Computed values

Ag5S2F2 in C2/m / r2SCAN / partial DOS of Ag 4d states at E_F per eV and Ag atom: 0.13 / partial DOS of S 3p states at E_F per eV and S atom: 0.43 / partial DOS of F 2p states at E_F per eV and F atom: 0.047
Ba8RhAu2 in C2/m / r²SCAN+rVV10 / partial DOS of Ba 5d states at E_F per eV and Ba atom: 0.83 / partial DOS of Rh 4d states at E_F per eV and Rh atom: 0.11 / partial DOS of Au 5d states at E_F per eV and Au atom: 0.025
Sr3Mg3Al8 in Immm / r2SCAN / partial DOS of Sr 4d states at E_F per eV and Sr atom: 0.34 / partial DOS of Al 3p states at E_F per eV and Al atom: 0.25
NaZrS2 in R-3m / r2SCAN / partial DOS of Zr 4d states at E_F per eV and Zr atom: 1.16 / partial DOS of S 3p states at E_F per eV and S atom: 0.11
CoNiPt4 in P4/mmm / r2SCAN / partial DOS of Co 3d states at E_F per eV and Co atom: 1.22 / partial DOS of Ni 3d states at E_F per eV and Ni atom: 1.05 / partial DOS of Pt 5d states at E_F per eV and Pt atom: 0.50
HoRu2Ge2 in I4/mmm / r2SCAN / partial DOS of Ho 5d states at E_F per eV and Ho atom: 0.48 / partial DOS of Ru 4d states at E_F per eV and Ru atom: 0.58 / partial DOS of Ge 4s states at E_F per eV and Ge atom: 0.030 / partial DOS of Ge 4p states at E_F per eV and Ge atom: 0.16
Ca3Ni7Pd2 in R-3m / r2SCAN / partial DOS of Ca 3d states at E_F per eV and Ca atom: 0.14 / partial DOS of Ni 3d states at E_F per eV and Ni atom: 0.72 / partial DOS of Pd 4d states at E_F per eV and Pd atom: 0.29
Sr2Au2In3 in C2/m / r2SCAN / partial DOS of Sr 4d states at E_F per eV and Sr atom: 0.56 / partial DOS of Au 5d states at E_F per eV and Au atom: 0.099 / partial DOS of In 5s states at E_F per eV and In atom: 0.068 / partial DOS of In 5p states at E_F per eV and In atom: 0.56
Rb4HgBr7 in C2/m / r²SCAN+rVV10 / partial DOS of Hg 5d states at E_F per eV and Hg atom: 0.00 / partial DOS of Br 4p states at E_F per eV and Br atom: 0.078
Ti8CoNi3 in P4/mmm / r2SCAN / partial DOS of Ti 3d states at E_F per eV and Ti atom: 0.66 / partial DOS of Co 3d states at E_F per eV and Co atom: 0.31 / partial DOS of Ni 3d states at E_F per eV and Ni atom: 0.44
Pd8B2Sb in C2/m / r2SCAN / partial DOS of Pd 4d states at E_F per eV and Pd atom: 0.26 / partial DOS of B 2p states at E_F per eV and B atom: 0.31 / partial DOS of Sb 5s states at E_F per eV and Sb atom: 0.079 / partial DOS of Sb 5p states at E_F per eV and Sb atom: 0.44
ScAg2Si2 in I4/mmm / r2SCAN / partial DOS of Sc 3d states at E_F per eV and Sc atom: 0.61 / partial DOS of Ag 4d states at E_F per eV and Ag atom: 0.041 / partial DOS of Si 3p states at E_F per eV and Si atom: 0.18
YMg5Ni2 in Immm / r2SCAN / partial DOS of Y 4d states at E_F per eV and Y atom: 0.97 / partial DOS of Ni 3d states at E_F per eV and Ni atom: 0.50
LaMgRu in P-62m / r2SCAN / partial DOS of La 5d states at E_F per eV and La atom: 0.66 / partial DOS of La 4f states at E_F per eV and La atom: 0.068 / partial DOS of Ru 4d states at E_F per eV and Ru atom: 0.65
Ba2HoCu3O7 in Pmmm / r2SCAN / partial DOS of Ba 5d states at E_F per eV and Ba atom: 0.015 / partial DOS of Ho 5d states at E_F per eV and Ho atom: 0.009 / partial DOS of Cu 3d states at E_F per eV and Cu atom: 0.32 / partial DOS of O 2p states at E_F per eV and O atom: 0.19
TiMo2Cr in F-43m / r2SCAN / partial DOS of Ti 3d states at E_F per eV and Ti atom: 0.78 / partial DOS of Mo 4d states at E_F per eV and Mo atom: 0.47 / partial DOS of Cr 3d states at E_F per eV and Cr atom: 0.97
Ti4Ir5Al in P4/mmm / r2SCAN / partial DOS of Ti 3d states at E_F per eV and Ti atom: 1.34 / partial DOS of Ir 5d states at E_F per eV and Ir atom: 0.78 / partial DOS of Al 3p states at E_F per eV and Al atom: 0.18
Ca2Sc3Pt4 in P21/c / r2SCAN / partial DOS of Ca 3d states at E_F per eV and Ca atom: 0.26 / partial DOS of Sc 3d states at E_F per eV and Sc atom: 0.75 / partial DOS of Pt 5d states at E_F per eV and Pt atom: 0.12
HoRh3B2 in P6/mmm / r2SCAN / partial DOS of Ho 5d states at E_F per eV and Ho atom: 0.29 / partial DOS of Rh 4d states at E_F per eV and Rh atom: 0.38 / partial DOS of B 2p states at E_F per eV and B atom: 0.21
Y3Ni2Ag in P4/mmm / r2SCAN / partial DOS of Y 4d states at E_F per eV and Y atom: 0.69 / partial DOS of Ni 3d states at E_F per eV and Ni atom: 0.49 / partial DOS of Ag 4d states at E_F per eV and Ag atom: 0.055
ZrNiGe2 in P4/nmm / r2SCAN / partial DOS of Zr 4d states at E_F per eV and Zr atom: 0.86 / partial DOS of Ni 3d states at E_F per eV and Ni atom: 0.64 / partial DOS of Ge 4s states at E_F per eV and Ge atom: 0.021 / partial DOS of Ge 4p states at E_F per eV and Ge atom: 0.26
LaCo2C2 in I4/mmm / r2SCAN / partial DOS of La 5d states at E_F per eV and La atom: 0.75 / partial DOS of La 4f states at E_F per eV and La atom: 0.12 / partial DOS of Co 3d states at E_F per eV and Co atom: 0.40 / partial DOS of C 2p states at E_F per eV and C atom: 0.15
Ba2Ag3In4Sn in P-4m2 / r2SCAN / partial DOS of Ba 5d states at E_F per eV and Ba atom: 0.60 / partial DOS of Ag 4d states at E_F per eV and Ag atom: 0.060 / partial DOS of In 5s states at E_F per eV and In atom: 0.052 / partial DOS of In 5p states at E_F per eV and In atom: 0.58 / partial DOS of Sn 5s states at E_F per eV and Sn atom: 0.053 / partial DOS of Sn 5p states at E_F per eV and Sn atom: 0.28
LaPtAuSn2 in P21/m / r2SCAN / partial DOS of La 5d states at E_F per eV and La atom: 0.52 / partial DOS of La 4f states at E_F per eV and La atom: 0.11 / partial DOS of Pt 5d states at E_F per eV and Pt atom: 0.16 / partial DOS of Au 5d states at E_F per eV and Au atom: 0.077 / partial DOS of Sn 5s states at E_F per eV and Sn atom: 0.039 / partial DOS of Sn 5p states at E_F per eV and Sn atom: 0.30
Y4CoAt5 in C2/m / r²SCAN+rVV10 / partial DOS of Y 4d states at E_F per eV and Y atom: 0.40 / partial DOS of Co 3d states at E_F per eV and Co atom: 0.15 / partial DOS of At 6p states at E_F per eV and At atom: 0.031
W4MoCr in P4/mmm / r2SCAN / partial DOS of W 5d states at E_F per eV and W atom: 0.39 / partial DOS of Mo 4d states at E_F per eV and Mo atom: 0.34 / partial DOS of Cr 3d states at E_F per eV and Cr atom: 0.73
Y4NiAg3 in P4/mmm / r2SCAN / partial DOS of Y 4d states at E_F per eV and Y atom: 0.78 / partial DOS of Ni 3d states at E_F per eV and Ni atom: 0.54 / partial DOS of Ag 4d states at E_F per eV and Ag atom: 0.063
Ba3Cu6Ga5 in Immm / r2SCAN / partial DOS of Ba 5d states at E_F per eV and Ba atom: 0.63 / partial DOS of Cu 3d states at E_F per eV and Cu atom: 0.14 / partial DOS of Ga 4s states at E_F per eV and Ga atom: 0.044 / partial DOS of Ga 4p states at E_F per eV and Ga atom: 0.79
LiSnRuO4 in Imma / r2SCAN / partial DOS of Sn 5s states at E_F per eV and Sn atom: 0.008 / partial DOS of Sn 5p states at E_F per eV and Sn atom: 0.013 / partial DOS of Ru 4d states at E_F per eV and Ru atom: 1.49 / partial DOS of O 2p states at E_F per eV and O atom: 0.090
Ta4WMo5 in P4/mmm / r2SCAN / partial DOS of Ta 5d states at E_F per eV and Ta atom: 0.30 / partial DOS of W 5d states at E_F per eV and W atom: 0.21 / partial DOS of Mo 4d states at E_F per eV and Mo atom: 0.46
NiAuSn4 in P21/c / r2SCAN / partial DOS of Ni 3d states at E_F per eV and Ni atom: 0.21 / partial DOS of Au 5d states at E_F per eV and Au atom: 0.051 / partial DOS of Sn 5s states at E_F per eV and Sn atom: 0.050 / partial DOS of Sn 5p states at E_F per eV and Sn atom: 0.41
AuGaCl5 in C2/c / r²SCAN+rVV10 / partial DOS of Au 5d states at E_F per eV and Au atom: 0.16 / partial DOS of Ga 4s states at E_F per eV and Ga atom: 0.00 / partial DOS of Ga 4p states at E_F per eV and Ga atom: 0.002 / partial DOS of Cl 3p states at E_F per eV and Cl atom: 0.044